crystal & symmetry & system & observed & method & remark & result \\
\hline
Hf$_2$N$_2$S & P-3m1 & Hf vacancy, growth conditions most conducive to defect formation & - & r2SCAN with HSE06 band edges & - & E$_{form}$ (E$_F$ at midgap) 5.62 eV \\
M-type LuO$_4$Ta & C2/c & O vacancy, frac. coords [0.25, 0.47, 0.22], Wyckoff symbol 8f & - & r2SCAN with HSE06 band edges & - & number of unpaired electrons in the +2 charge state 0.00; number of unpaired electrons in the +1 charge state 1; number of unpaired electrons in the 0 charge state 0.00; number of unpaired electrons in the -1 charge state 1 \\
Pd$_5$Sc & Cmmm & - & - & r2SCAN & - & density of states at the Fermi level 0.65 per eV per atom \\
CoGa$_2$MnPt$_2$Ti$_2$ & P-4m2 & - & - & r2SCAN & - & volume 14 A^3/atom \\
BaLa2BeO5 & P2_1/c, No. 14 & - & - & r2SCAN shifted to the HSE06 gap & - & RI at 589 nm (along b) 2.04; n (λ = 589 nm, E at 14° to c) 2.06; principal refractive index at 589 nm (15° from a) 2.08 \\
As$_2$F$_{16}$MgXe$_2$ & Pbam & - & - & r2SCAN with spin–orbit coupling & - & r²SCAN bandgap including SOC 3.73 eV \\
YPt2Li & I4/mmm & - & - & BEEF-vdW & - & lowest zone-center optical phonon frequency (negative if imaginary) 88.74 cm⁻¹ \\
TiSn7O16 & Immm & - & - & r2SCAN & - & root-mean-square displacement of oxygen atoms along a at 298 K 0.077 Å; O rms displacement from equilibrium along b, ⟨u_b²⟩^(1/2), at 298 K 0.079 Å; root-mean-square displacement of oxygen along the c axis at 298 K 0.063 Å \\
URuSn & P-62m & - & - & r2SCAN & - & minimum Ru–Sn interatomic distance 2.73 Å; minimum U–Ru interatomic distance 2.98 Å \\
Al$_2$CuNi$_4$ & P2$_1$/m & - & - & r2SCAN & - & ε$_2$ at 0.5 eV excluding the intraband (Drude) term 76; ε$_2$ at 0.75 eV excluding the intraband (Drude) term 40; ε$_2$ at 1 eV excluding the intraband (Drude) term 30; ε$_2$ at 1.25 eV excluding the intraband (Drude) term 26; ε$_2$ at 1.5 eV excluding the intraband (Drude) term 22; ε$_2$ at 2 eV excluding the intraband (Drude) term 17 \\
Ni6GaSb & P4/mmm & - & - & r2SCAN & - & slope of ln(magnetic moment) vs. ln(volume) 4.72; bulk modulus 196 GPa \\
C$_{14}$H$_{26}$MgO$_{20}$S$_2$ & P-1 & - & - & r2SCAN+rVV10 & - & sulfur 3p occupation number per atom 1.5; mean energy of the filled sulfur 3p states measured from the valence band edge -7.22 eV \\
glassy O$_{57.14}$Al$_{28.57}$Mg$_{14.29}$ & - & Li at an interstitial site & - & HSE06 & this method failed its lab check; a learned potential made the glass & standard deviation over sites of the +1/0 transition level above the valence band edge 0.33 eV \\
CuZn2AlS4 & I-42m & Zn vacancy & - & r2SCAN with HSE06 band edges & further charges may be stable & E(−2/−1) - E$_{VBM}$ 1.35 eV; E$_{CBM}$ - E(−2/−1) 1.73 eV \\
Na2LiBr3 & Immm & - & - & r2SCAN+rVV10 & - & ⟨q$_{Bader}$⟩(Na) 0.87 e; ⟨q$_{Bader}$⟩(Li) 0.92 e; ⟨q$_{Bader}$⟩(Br) -0.89 e \\
FePt2Cu2 & C2/m & - & - & r2SCAN & - & plasma energy 5.43 eV; root-mean-square Fermi velocity 6.12 ×10⁵ m/s; ρ$_{0λ}$ product 11.4 ×10⁻¹⁶ Ω m²; smallest intraband plasma frequency 5.27 eV; maximum Drude plasma frequency 5.55 eV; best-axis ρλ 10.3 ×10⁻¹⁶ Ω m² \\
Cl$_2$F$_8$K & I422 & - & - & r2SCAN & - & minimum Cl–F interatomic distance 1.77 Å; minimum K–F interatomic distance 2.74 Å \\
BaCaAu4 & P6/mmm & - & - & r2SCAN & - & ε$_2$ at 0.5 eV excluding the intraband (Drude) term 45; ε$_2$ at 0.75 eV excluding the intraband (Drude) term 19; ε$_2$ at 1 eV excluding the intraband (Drude) term 7.0; ε$_2$ at 1.25 eV excluding the intraband (Drude) term 5.9; ε$_2$ at 1.5 eV excluding the intraband (Drude) term 10; ε$_2$ at 2 eV excluding the intraband (Drude) term 13 \\
Hg2Zn3STe4 & R3m & - & - & r2SCAN+rVV10 & doubtful: the gap is so narrow that the bands may be crossed or inverted & calculated E$_{gap}$ 0.0 eV \\
NiCuAl & Pnma & - & - & r2SCAN & - & enthalpy of formation -0.4 eV per atom \\
Ba$_2$NbO$_6$Sm & Fm-3m & holes & - & HSE06 & - & Seebeck coefficient S at T = 900 K and doping concentration 1e+18 cm⁻³ 871 μV/K; Seebeck coefficient S at T = 900 K and doping concentration 1e+19 cm⁻³ 672 μV/K; Seebeck coefficient S at T = 900 K and doping concentration 1e+20 cm⁻³ 474 μV/K; Seebeck coefficient S at T = 900 K and doping concentration 1e+21 cm⁻³ 278 μV/K \\
In5Te & Cm & - & - & r2SCAN & - & density of states at the Fermi level 0.41 per eV per atom \\
Gd2S3-type O$_3$Y$_2$ & - & +1.6% (001) biaxial strain & - & PBEsol & - & strain energy 5.636 meV/atom; mean in-plane stress σ$_∥$ (positive = tensile) 4.554 GPa \\
As$_4$Hf$_3$Ni$_7$ & C2/m & - & - & r2SCAN & - & minimum Ni–As interatomic distance 2.33 Å; minimum Hf–Ni interatomic distance 2.65 Å; minimum Hf–As interatomic distance 2.74 Å \\
BiC$_4$Ti$_8$ & C2/m & - & - & r2SCAN & - & second-order elastic constant C$_{11}$ 267 GPa; second-order elastic constant C$_{12}$ 77.5 GPa; second-order elastic constant C$_{13}$ 96.0 GPa; second-order elastic constant C$_{22}$ 335 GPa; second-order elastic constant C$_{23}$ 75.2 GPa; second-order elastic constant C$_{33}$ 265 GPa \\
2H graphite (C) & - & +2% axial strain in the [1-100] direction & unstrained C (graphite, P63/mmc): band gap 0.0 eV (0 K) & GFN1-xTB (tight binding) & - & calculated E$_{gap}$ 0.0 eV \\
SrAgHg2F8 & I-4m2 & - & - & r2SCAN & - & volume magnetization μ$_{0M}$ 0.067 T \\
LuTl$_6$Y & P4/mmm & +4.5% shear, axes [100] and [001] & - & r2SCAN & - & density of states within about 0.2 eV of the Fermi energy 0.451 states/eV per atom; strain energy 3.872 meV/atom; shearing stress (τ) 1.038 GPa \\
ordered Cd$_{0.5}$Zn$_{0.5}$S & P-4m2 & holes & - & HSE06 with spin–orbit coupling & - & (PF/τ)_max (300 K) 12 ×10¹⁰ W/(m K² s); (PF/τ)_max (600 K) 42 ×10¹⁰ W/(m K² s); (PF/τ)_max (900 K) 77 ×10¹⁰ W/(m K² s) \\
Ca$_5$GePd$_2$ & I4/mcm & - & - & r2SCAN & - & enthalpy of formation -0.6 eV per atom \\
PS$_2$Sc$_4$Se & P2/m & under biaxial strain of +2% in the (100) plane, other dimensions fixed & - & PBEsol & - & calculated E$_{gap}$ 0.0 eV \\
GdPdSn & Pnma & - & - & r2SCAN & - & magnetic moment 0.0 μB per atom \\